Calculated properties

Q: What does r2SCAN meta-GGA give for PbSnSeTe [P4/mmm]?
A: The unit cell volume is 124.2 Å³, the number of atoms in the cell is 4 and the volume per atom is 31.05 Å³.

Q: What does MACE-MPA-0 (machine-learned potential) give for HfFe [P-6m2]?
A: The unit cell volume is 33.06 Å³ and the number of formula units Z is 1.

Q: What does PET-OMat-S (machine-learned potential) give for Ti8NiCu3 [P4/mmm]?
A: The unit cell volume (Z = 1) is 182.7 Å³ and the volume per atom is 15.23 Å³.

Task: estimate the WC result for TaKN2 [I-42d, no. 122].
Answer: volume of the conventional unit cell (16 atoms) 291.0 Å³